At the r²SCAN level, CaHF3 [Cmce, orthorhombic] shows a mean Bader charge (Ca) of 1.71 e, a mean Bader charge (H) of 0.74 e and a mean Bader charge (F) of -0.81 e.
At the r²SCAN level, Fe2Si3 [Pbcn, orthorhombic] (without spin polarization) shows a bulk modulus of 203 GPa.
According to r²SCAN, GaRhMg2Sr [P4/mmm, tetragonal] has a resistivity times mean free path along worst axis of 27.2 ×10⁻¹⁶ Ω m² and a spin polarisation of current of 12 %.
According to r²SCAN+rVV10 and r²SCAN, AuSrBaSb [F-43m, cubic] has a mean longitudinal polar phonon of 16 meV.
At the HSE06 level, a (001)-oriented surface of zinc orthosilicate (Zn2SiO4) [I-42d, tetragonal] (outermost layer 2 O, subsurface a half-occupied layer of Zn and Si, from the bulk band edges) shows a surface electron affinity of 3.79 eV.
At the r²SCAN level, Mg5ScLa6 [Cmmm, orthorhombic] shows an energy of formation of -0.08 eV/atom.
At the r²SCAN shifted to the HSE06 gap with spin–orbit coupling level, KRhPbH6 [F-43m] shows an onset of direct absorption at 10 per μm of 3.54 eV, a direct absorption at 589 nm of 0.00 per μm and an efficiency of an ideal solar cell 0.5 μm thick by direct absorption of 4.0 %.
At the r²SCAN level, a (210)-oriented surface of MoScSi [Pnma, orthorhombic] shows a work function of 4.29 eV.
At the r²SCAN+rVV10 level, InSr3P3 [Pnma, orthorhombic] (600 K) shows a frequency below which heat is carried in 100 nm grains (50%) of 48 cm-1 and a frequency below which heat is carried in 100 nm grains (90%) of 127 cm-1.
At the r²SCAN level, Y3Ga5SnO14 [P321] shows a refractive indices for light polarised (across c) of 1.917 and a refractive indices for light polarised (along c) of 1.960.
According to r²SCAN, IrFe [C2/m, monoclinic] has a states at the Fermi level of 0.74 per eV per atom.
At the r²SCAN level, Pm2O5C [Cmcm, orthorhombic] shows a distance to the next valence band of 0.06 eV.
According to r²SCAN, Rb2U3O8(SeO3)2 [P-1] has an electrons per atom (filled shells, Se 4p) of 2.1, a band centre from the valence band top (filled shells, Se 4p) of -4.97 eV, an electrons per atom (filled shells, O 2p) of 4.6 and a band centre from the valence band top (filled shells, O 2p) of -2.48 eV.
According to r²SCAN+rVV10, a cubic LaPb3 (111)/hexagonal CaIn2P2 (0001) junction (remark: this method failed a lab check: work of separation) has a work of separation of 1.68 J/m².
According to r²SCAN, ZrSn2O6 [P42/mnm] has a bulk modulus of 209 GPa.
At the r²SCAN level, paired Ca-on-Te and Te-on-Ca antisites in tricalcium tellurate (Ca3TeO6) [P21/c, monoclinic] (charge: 0) shows an energy to exchange two nearby atoms of 5.51 eV.
According to r²SCAN+rVV10, Pna21 BiInO3(010) on Pn-3m Cu2O(110) has a work of separation of 1.34 J/m², a shortest distance across of 1.80 Å and an interface dipole of -0.257 eV.
According to r²SCAN, Gd2LiAsS2 [Immm, orthorhombic] has an energy above hull of 48 meV/atom, a cohesive energy of 4.98 eV/atom and a density of 5.43 g/cm³.
At the r²SCAN+rVV10 level, MgYbBaAs2 [Cmc21, orthorhombic] shows an electrons per atom (filled shells, Ba 5p) of 6.0, a band centre from the Fermi level (filled shells, Ba 5p) of -14.35 eV, an electrons per atom (filled shells, Yb 5d) of 1.9, an electrons per atom (filled shells, Yb 4f) of 13.8, a band centre from the Fermi level (filled shells, Yb 4f) of -0.15 eV and an electrons per atom (filled shells, As 4s) of 1.6.
According to r²SCAN, Ir2SmB2 [Fddd, orthorhombic] has a states at the Fermi level of 0.40 per eV per atom.
At the HSE06 level, SnCo2Hf4Sb [P-1, triclinic] (remark: doubtful: it includes the strain energy of another functional's geometry) shows an energy of mixing from Hf2CoSn and Hf2CoSb in the P21/m structure of 0.970 meV/atom.
According to HISS, a (110)-oriented surface of ordered Ba0.25Sr0.75S [P4/mmm, tetragonal] (d_slab = 9.1 Å) (remark: doubtful: it includes the strain energy of another functional's geometry) has a surface energy of 0.39 J/m2.
At the r²SCAN+rVV10 with HSE06 band edges level, Sn on In's site in AgMg2InTe4 [I-42m] (in the growth that favours it most) shows a formation energy with Fermi level in mid gap of 0.66 eV.
According to r²SCAN, Cr7Se8 [C2/m, monoclinic] has a mean Bader charge (Cr) of 1.14 e and a mean Bader charge (Se) of -1.00 e.
At the r²SCAN+rVV10 level, BaSeS2 [C2/c] shows a bulk modulus of 20 GPa.
At the r²SCAN level, TaCa2N3 [Cmc21, orthorhombic] shows a rms displacement along one axis at 298 K (Ca) of 0.083 Å, a rms displacement along one axis at 298 K (Ta) of 0.067 Å and a rms displacement along one axis at 298 K (N) of 0.086 Å.
At the r²SCAN level, NbNiRuGa [I-4m2] shows a mean Bader charge (Nb) of 1.20 e, a mean Bader charge (Ni) of -0.39 e, a mean Bader charge (Ru) of -0.90 e and a mean Bader charge (Ga) of 0.08 e.
According to r²SCAN+rVV10, Sn2Se2S [Immm, orthorhombic] has a permittivity at 633 nm (ε1) of 9.3 and a permittivity at 633 nm (ε2) of 13.
At the PET-OMat-S (machine-learned potential) level, Cu3Mg5 [Cmmm, orthorhombic] shows a shear modulus (Hill average) of 30.39 GPa, a Young's modulus (Hill average) of 77.21 GPa, a Poisson's ratio (Hill average) of 0.270, a longitudinal speed of sound in a polycrystal of 5.029 km/s, a transverse speed of sound in a polycrystal of 2.822 km/s and an elastic Debye temperature of 363.8 K.
At the vdW-DF-C09 level, NaLaOSe [P4/nmm, tetragonal] shows a hole mass (harmonic mean over directions) of 0.624 m_e.
According to r²SCAN, V4C3As [P63/mmc] has a mean Bader charge (V) of 1.48 e, a mean Bader charge (C) of -1.67 e and a mean Bader charge (As) of -0.90 e.
At the r²SCAN level, NiZrSc4 [P4/mmm, tetragonal] shows a reflectance (450 nm) of 44 %, a reflectance (550 nm) of 46 %, a reflectance (633 nm) of 53 % and a reflectance (650 nm) of 55 %.